Ag2HgSnTe3S [No. 8], (010) slab, outermost layer Te, subsurface Ag, from the bulk band edges by r2SCAN+rVV10 -> surface EA 5.2 eV
Cs3AgBr4 [No. 221] by DFT (r2SCAN) -> computed bandgap energy 2.0 eV
Li2CdSiS4 [No. 31], antisite lithium on the silicon sublattice (Li_{Si}), under the most favorable growth conditions for the defect by r2SCAN with HSE06 band edges -> ΔEf(q = -3) with the Fermi energy at the VBM 9.72 eV
SrCr2SnO6 [No. 146] by r2SCAN+U -> hydrostatic pressure coefficient of the energy gap -15.2 meV/GPa, computed derivative of the band gap with respect to ln V 2.54 eV, slope of ln(magnetic moment) vs. ln(volume) 0.21, bulk modulus (K) 168 GPa
AgIn2AsS2 [No. 119], fluorine-for-sulfur substitution (F_{S}), under the most favorable growth conditions for the defect by r2SCAN+rVV10 with HSE06 band edges -> ΔEf(q = +1) with the Fermi energy at the VBM 0.56 eV, ΔEf(q = 0) with the Fermi energy at the VBM 1.35 eV, ΔEf(q = -1) with the Fermi energy at the VBM 2.41 eV
ScZn2Al [Cmcm] by DFT (r2SCAN) -> absorption cross section per particle volume (C_abs/V) for a small sphere immersed in water, 400 to 700 nm 16 μm²/μm³, absorption cross section per particle volume (C_abs/V) for a small sphere immersed in water, 700 to 1350 nm 4.4 μm²/μm³
Sr8Bi5As [No. 82] by r2SCAN+rVV10 -> shear modulus G 15.9 GPa, Young modulus 41.3 GPa, Poisson's coefficient ν 0.30, volumetric mass density 6.06 g/cc, bulk modulus (K) 33.7 GPa, elastic anisotropy index Aᵁ 1.0
Sc2NbAlB8 [No. 191] by DFT (r2SCAN) -> electric field gradient Vzz at Sc 1.73 ×10²¹ V/m², η of the EFG at Sc 0.00, magnitude of CQ(Sc) 9.19 MHz, position of the highest-frequency peak in the scandium NQR spectrum 1.97 MHz, electric field gradient Vzz at Nb 2.52 ×10²¹ V/m², η of the EFG at Nb 0.00